First-principles data

According to DFT-r2SCAN, β-Ca3Al2N4 has a unit-cell volume of 477.0 Å³ and a number of atoms in the cell of 36.
At the mBEEF level, CsLuS2 (R-3m) shows a unit-cell volume (hexagonal axes, Z = 3) of 342.6 Å³ and a volume per atom of 28.55 Å³.
At the DFT-PBEsol level, Ba3GeO5 (I4/mcm) shows a unit-cell volume of 606.2 Å³ and a number of atoms in the cell of 36.
At the DFT-r2SCAN level, Sc3N (C2/m) shows a unit-cell volume (16 atoms) of 296.8 Å³ and a volume per atom of 18.55 Å³.
At the DFT-r2SCAN level, Au2In2CuSb (R3m) shows a unit-cell volume (hexagonal axes, Z = 3) of 400.9 Å³.
At the DFT-r2SCAN level, Nb2CrSi6 (C222) shows a unit-cell volume of 245.7 Å³ and a number of formula units Z of 2.
According to DFT (LDA), TaFeIrZn (F-43m) has a unit-cell volume of 213.2 Å³ and a number of formula units Z of 4.
According to DFT-r2SCAN, YScIn2N4 (Cm) has a unit-cell volume (Z = 2) of 206.2 Å³.
At the r²SCAN+rVV10 level, Pb2Sn2O7 (Fd-3m) shows a unit-cell volume of 1181 Å³, a number of formula units Z of 8 and a volume per atom of 13.42 Å³.
According to DFT-r2SCAN, Rb2AgC3 (R3m) has a unit-cell volume (hexagonal axes, Z = 6) of 1067 Å³.
According to revPBE, HfZrRuN3 (P21/m) has a unit-cell volume of 140.3 Å³ and a number of atoms in the cell of 12.
According to PET-MAD-S 1.6 (machine-learned potential), Ti6Pb2O (P-3m1) has a unit-cell volume (Z = 1) of 150.1 Å³.
At the DFT-r2SCAN level, Hf6IrGa2 (P-62m) shows a unit-cell volume (9 atoms) of 177.9 Å³ and a volume per atom of 19.77 Å³.
At the PET-OMat-S+D3(BJ) (machine-learned potential) level, Cu3ScAl2Se6 (C2) shows a unit-cell volume of 496.9 Å³, a number of formula units Z of 2 and a volume per atom of 20.70 Å³.
According to DFT-r2SCAN, BaMg2In4Al (R-3m) has a unit-cell volume (hexagonal axes) of 653.5 Å³, a number of atoms in the cell of 24 and a volume per atom of 27.23 Å³.
At the DFT-r2SCAN level, Ba3BiSnO4 (P4/nmm) shows a unit-cell volume of 410.4 Å³, a number of atoms in the cell of 18 and a volume per atom of 22.80 Å³.
According to PET-OMat-S (machine-learned potential), alpha-strontium metasilicate has a unit-cell volume (60 atoms) of 922.8 Å³.
According to DFT (LDA), calcium hafnate (R3c) has a unit-cell volume (hexagonal axes, 30 atoms) of 375.8 Å³.
At the DFT-PBEsol level, Pb4SnSeTe4 (R3m) shows a unit-cell volume (hexagonal axes) of 956.5 Å³, a number of formula units Z of 3 and a volume per atom of 31.88 Å³.
According to DFT-r2SCAN, Cd7BeS6Se2 (P3m1) has a unit-cell volume (16 atoms) of 398.1 Å³.
According to DFT-r2SCAN, RbCu2Br3 (Cmcm) has a unit-cell volume of 684.0 Å³ and a number of atoms in the cell of 24.
According to DFT-r2SCAN, SrCu2BiF8 (P-1) has a unit-cell volume (12 atoms) of 171.9 Å³.
At the DFT-r2SCAN level, MoMn2Al5 (I4/mmm) (remark: doubtful) shows a unit-cell volume of 226.1 Å³, a number of formula units Z of 2 and a volume per atom of 14.13 Å³.
According to r²SCAN+rVV10, MgH5S3O11F3 (P1) has a unit-cell volume (Z = 1) of 266.6 Å³.
According to DFT-PBEsol, AgZn2InTe4 (I-42m) has a unit-cell volume of 486.3 Å³, a number of formula units Z of 2 and a volume per atom of 30.40 Å³.
According to DFT-r2SCAN, In6BiSb2Se3 (C2/m) has a unit-cell volume (Z = 2) of 647.5 Å³.
At the DFT-r2SCAN level, rock-salt SnS (Fm-3m) shows a unit-cell volume of 196.4 Å³ and a number of atoms in the cell of 8.
According to r²SCAN+rVV10, CdIn2SiAs4 (I-42m) has a unit-cell volume (Z = 2) of 413.6 Å³.
At the SevenNet-0 (machine-learned potential) level, CaLu2AlO (P4/mmm) shows a unit-cell volume of 100.3 Å³ and a number of atoms in the cell of 5.
At the DFT-HSE06 level, RbKNaP (P63mc) shows a unit-cell volume (8 atoms) of 259.8 Å³.
According to DFT-r2SCAN, Hf3MnCo8 (R3m) has a unit-cell volume (hexagonal axes) of 476.6 Å³ and a number of formula units Z of 3.
According to PET-MAD-S 1.6 (machine-learned potential), MgCd3Se2Te2 (Cmm2) has a unit-cell volume of 502.4 Å³, a number of formula units Z of 2 and a volume per atom of 31.40 Å³.